At the r2SCAN level, In2CdAg2 (C2/m, No. 12) shows a formation energy of -0.1 eV per atom.

According to rSCAN, AuCuK2Cl6 (I4/mmm, No. 139) (remark: doubtful: it includes the strain energy of another functional's geometry) has a formation energy of -1.2 eV per atom.

According to vdW-DF-cx, GeReTeS2 (P21/c, No. 14) has a formation energy of -0.3 eV per atom.

According to r2SCAN+rVV10, NbRbBr3Cl3 (R3m, No. 160) has a formation energy of -1.5 eV per atom.

According to r2SCAN, Sr4GeN4 (C2/c, No. 15) has a formation energy of -0.8 eV per atom.

At the r2SCAN level, Ti4CoP (I422) shows a formation energy of -0.6 eV per atom.

At the r2SCAN+U+rVV10 level, MoLiFr2I6 (Fm-3m, No. 225) shows a formation energy of -1.2 eV per atom.

At the optB88-vdW level, ordered Sn0.5Ge0.5Se0.25Te0.75 (R3m, No. 160) (remark: doubtful: it includes the strain energy of another functional's geometry) shows a formation energy of -0.2 eV per atom.

According to HSE06, SiN (P-3m1) has a formation energy of -0.7 eV per atom.

According to r2SCAN, pyrochlore neodymium ruthenate has a formation energy of -2.3 eV per atom.

According to PBEsol, Cd4ZnSTe4 (R3m) has a formation energy of -0.4 eV per atom.

According to r2SCAN+rVV10, Pd3YBa2Sb4 (P-4m2, No. 115) has a formation energy of -1.0 eV per atom.

At the LDA level, InTi4MgN2 (P-6m2, No. 187) (remark: doubtful: it includes the strain energy of another functional's geometry) shows a formation energy of -1.4 eV per atom.

According to r2SCAN+rVV10, AlBaON (Pbca, No. 61) has a formation energy of -2.1 eV per atom.

According to r2SCAN, SnNb (Cmcm, No. 63) has a formation energy of -0.1 eV per atom.

According to r2SCAN, SnRe3S4Te4 (R3m, No. 160) has a formation energy of -0.4 eV per atom.